Calculated properties

β-Na2PO3F was studied in DFT-r2SCAN, where its ⟨V_Bader⟩(Na) equals 8.6 Å^3, its ⟨V_Bader⟩(P) equals 2.9 Å^3, its ⟨V_Bader⟩(O) equals 17.8 Å^3 and its ⟨V_Bader⟩(F) equals 14.4 Å^3. Ba3Au4Zn7 (C2/m, #12) was studied in DFT-r2SCAN, where its ⟨V_Bader⟩(Ba) equals 25.5 Å^3, its ⟨V_Bader⟩(Au) equals 28.7 Å^3 and its ⟨V_Bader⟩(Zn) equals 17.8 Å^3. Within DFT-r2SCAN, Hf3Fe2Ga4 (C2/m, #12) is found to have a ⟨V_Bader⟩(Hf) of 15.0 Å^3, a ⟨V_Bader⟩(Fe) of 15.1 Å^3 and a ⟨V_Bader⟩(Ga) of 18.2 Å^3. TaPd5As (P4/mmm, #123) was studied in DFT-r2SCAN, where its ⟨V_Bader⟩(Ta) equals 13.2 Å^3, its ⟨V_Bader⟩(Pd) equals 16.6 Å^3 and its ⟨V_Bader⟩(As) equals 15.8 Å^3. Pb3Ti2O7 (I4/mmm, #139) was studied in DFT-r2SCAN, where its ⟨V_Bader⟩(Pb) equals 19.8 Å^3, its ⟨V_Bader⟩(Ti) equals 6.7 Å^3 and its ⟨V_Bader⟩(O) equals 12.4 Å^3. AgIrS2 (P21/m) was studied in DFT-r2SCAN, where its ⟨V_Bader⟩(Ag) equals 25.2 Å^3, its ⟨V_Bader⟩(Ir) equals 15.7 Å^3 and its ⟨V_Bader⟩(S) equals 18.8 Å^3. Ca6In3Al (P2_1/m, #11) was studied in DFT-r2SCAN, where its ⟨V_Bader⟩(Ca) equals 17.0 Å^3, its ⟨V_Bader⟩(In) equals 47.9 Å^3 and its ⟨V_Bader⟩(Al) equals 50.3 Å^3. Within r2SCAN+U, CaFe2CmO6 (P-1, #2) is found to have a ⟨V_Bader⟩(Ca) of 11.5 Å^3, a ⟨V_Bader⟩(Fe) of 7.0 Å^3, an average Bader volume of Cm of 15.8 Å^3 and a ⟨V_Bader⟩(O) of 12.0 Å^3. Within DFT-r2SCAN, La2ZrAg (P4/mmm, #123) is found to have a ⟨V_Bader⟩(La) of 26.7 Å^3, a ⟨V_Bader⟩(Zr) of 32.7 Å^3 and a ⟨V_Bader⟩(Ag) of 28.6 Å^3. Within DFT-r2SCAN, Y4Au3Al (Pmm2, #25) is found to have a ⟨V_Bader⟩(Y) of 16.8 Å^3, a ⟨V_Bader⟩(Au) of 32.7 Å^3 and a ⟨V_Bader⟩(Al) of 27.6 Å^3. RuAl12 (Im-3, #204) was studied in DFT-r2SCAN, where its ⟨V_Bader⟩(Ru) equals 36.5 Å^3 and its ⟨V_Bader⟩(Al) equals 14.3 Å^3. Within DFT-r2SCAN, W3Co20B6 (Fm-3m, #225) is found to have a ⟨V_Bader⟩(W) of 13.6 Å^3, a ⟨V_Bader⟩(Co) of 10.0 Å^3 and a ⟨V_Bader⟩(B) of 7.3 Å^3. Within DFT-r2SCAN, HfPd8In2 (C2/m, #12) is found to have a ⟨V_Bader⟩(Hf) of 12.4 Å^3, a ⟨V_Bader⟩(Pd) of 16.8 Å^3 and a ⟨V_Bader⟩(In) of 15.3 Å^3. Within DFT-r2SCAN, Ba5Sr3 (Pmm2) is found to have a ⟨V_Bader⟩(Ba) of 60.2 Å^3 and a ⟨V_Bader⟩(Sr) of 62.4 Å^3. Within DFT-r2SCAN, YAuSn (P6_3mc, #186) is found to have a ⟨V_Bader⟩(Y) of 16.3 Å^3, a ⟨V_Bader⟩(Au) of 28.2 Å^3 and a ⟨V_Bader⟩(Sn) of 26.2 Å^3. Within DFT-r2SCAN, Sr2CrN3 (P-1) is found to have a ⟨V_Bader⟩(Sr) of 17.3 Å^3, a ⟨V_Bader⟩(Cr) of 8.3 Å^3 and a ⟨V_Bader⟩(N) of 16.8 Å^3. Ru2Rh4Pt3 (C2/m, #12) was studied in DFT-r2SCAN, where its ⟨V_Bader⟩(Ru) equals 13.0 Å^3, its ⟨V_Bader⟩(Rh) equals 13.7 Å^3 and its ⟨V_Bader⟩(Pt) equals 15.7 Å^3. Within DFT-r2SCAN, TlCuHfSeS2 (Cmcm, #63) is found to have a ⟨V_Bader⟩(Tl) of 29.2 Å^3, a ⟨V_Bader⟩(Cu) of 12.7 Å^3, a ⟨V_Bader⟩(Hf) of 12.6 Å^3, a ⟨V_Bader⟩(Se) of 26.7 Å^3 and a ⟨V_Bader⟩(S) of 27.4 Å^3. Within DFT-r2SCAN, CoSbTe (P2/m) is found to have a ⟨V_Bader⟩(Co) of 13.0 Å^3, a ⟨V_Bader⟩(Sb) of 24.3 Å^3 and a ⟨V_Bader⟩(Te) of 25.6 Å^3. Sc4AuC2Sb (P-6m2) was studied in DFT-r2SCAN, where its ⟨V_Bader⟩(Sc) equals 10.5 Å^3, its ⟨V_Bader⟩(Au) equals 28.5 Å^3, its ⟨V_Bader⟩(C) equals 18.2 Å^3 and its ⟨V_Bader⟩(Sb) equals 32.1 Å^3. Within DFT-r2SCAN, CaScGa2Al2 (P-3m1, #164) is found to have a ⟨V_Bader⟩(Ca) of 14.4 Å^3, a ⟨V_Bader⟩(Sc) of 12.4 Å^3, a ⟨V_Bader⟩(Ga) of 30.9 Å^3 and a ⟨V_Bader⟩(Al) of 15.8 Å^3. Within r2SCAN+rVV10, NaCeBr4 (C2/m, #12) is found to have a ⟨V_Bader⟩(Na) of 9.7 Å^3, a ⟨V_Bader⟩(Ce) of 21.0 Å^3 and a ⟨V_Bader⟩(Br) of 41.9 Å^3. Within DFT-r2SCAN, Sr6Au2O (P2_1/c, #14) is found to have a ⟨V_Bader⟩(Sr) of 26.5 Å^3, a ⟨V_Bader⟩(Au) of 60.5 Å^3 and a ⟨V_Bader⟩(O) of 18.9 Å^3. Within r2SCAN+U, CuMn5(PO4)6 (P1, #1) is found to have a ⟨V_Bader⟩(Cu) of 8.7 Å^3, a ⟨V_Bader⟩(Mn) of 8.5 Å^3, a ⟨V_Bader⟩(P) of 2.8 Å^3 and a ⟨V_Bader⟩(O) of 14.6 Å^3.